Pt3Co13 (space group #187) by r2SCAN+rVV10 => calculated energy gap 0.00 eV
C5H18Cl3N5O3RuS (space group P21) by r2SCAN+rVV10 => electron density-of-states effective mass 13 m_0, 300 K effective density of conduction-band states NC 1.2e+21 cm^-3, energy difference between the first and second conduction bands 0.00 eV, valence-band density-of-states effective mass 24 m_0, hole effective density of states (Nv) at 300 K 2.9e+21 cm^-3, VB1–VB2 splitting 0.00 eV
V9S8 (space group #1) by r2SCAN meta-GGA => Néel temperature 807 K, TMF 1580 K
Co6NbTa6 (space group #166) by r2SCAN meta-GGA => number of electrons in occupied 5d states per Ta atom 4.1, band center ε_5d − EF of occupied Ta states -2.44 eV, number of electrons in occupied 4d states per Nb atom 4.5, band center ε_4d − EF of occupied Nb states -2.81 eV, number of electrons in occupied 3d states per Co atom 7.8, band center ε_3d − EF of occupied Co states -2.21 eV
LaPS (space group Pnma) by r2SCAN meta-GGA => electron Fröhlich coupling constant 0.622, electron-polaron binding energy Eb 19 meV, e⁻ polaron eff. mass 0.40 m_0, mean polar LO phonon energy 31 meV
Pt4NiV3 (space group #47) by r2SCAN meta-GGA => atomic volume 14.0 Å3/atom
CuPtAsS2 (space group #36) by DFT (PBEsol) => calculated energy gap 0.00 eV
Mg3NSb (space group Pm-3m) by PET-MAD-S 1.6 (machine-learned potential) => heat of formation -0.77 eV/atom